MoVC2 (space group P-3m1) by MACE-MPA-0 (machine-learned potential) -> cell volume V (Z = 1) 39.90 Å³, volume per atom 9.976 Å³
BeZn3S3Te (space group P3m1) by r2SCAN+rVV10 -> cell volume V 161.5 Å³, number of atoms in the cell 8
C<sub>28</sub>H<sub>24</sub>N<sub>2</sub>O<sub>4</sub>Se<sub>4</sub> (space group P-1, No. 2) by r2SCAN+D3(BJ) -> cell volume V 651.0 Å³, number of formula units Z 1
Sn<sub>4</sub>LiNiLa<sub>2</sub> (space group Amm2, No. 38) by r2SCAN -> cell volume V 390.0 Å³, number of formula units Z 2